First-principles data

Calculations on cubic Sr2RuH6 [Fm-3m] with r²SCAN yield a vib. entropy (50 K) of 12.6 J/(mol K), a vib. entropy (100 K) of 42.3 J/(mol K), a vib. entropy (200 K) of 90.9 J/(mol K), a vib. entropy (298 K) of 129.6 J/(mol K), a vib. entropy (600 K) of 225.9 J/(mol K) and a vib. entropy (1000 K) of 319.5 J/(mol K).
Calculations on tetragonal Na6PbO5 [I4mm] with r²SCAN yield a vib. entropy (50 K) of 18 J/(mol K), a vib. entropy (100 K) of 76 J/(mol K), a vib. entropy (200 K) of 199 J/(mol K), a vib. entropy (298 K) of 296 J/(mol K), a vib. entropy (600 K) of 490 J/(mol K) and a vib. entropy (1000 K) of 638 J/(mol K).
Calculations on rhombohedral KScSeS [R3m] with r²SCAN yield a vib. entropy (50 K) of 10.8 J/(mol K), a vib. entropy (100 K) of 41.2 J/(mol K), a vib. entropy (200 K) of 94.0 J/(mol K), a vib. entropy (298 K) of 130.4 J/(mol K), a vib. entropy (600 K) of 197.6 J/(mol K) and a vib. entropy (1000 K) of 248.0 J/(mol K).
With r²SCAN+U, we obtain for ZnNiF6 [R-3] a vib. entropy (50 K) of 10.4 J/(mol K), a vib. entropy (100 K) of 41.6 J/(mol K), a vib. entropy (200 K) of 110.4 J/(mol K), a vib. entropy (298 K) of 168.8 J/(mol K), a vib. entropy (600 K) of 291.2 J/(mol K) and a vib. entropy (1000 K) of 389.6 J/(mol K).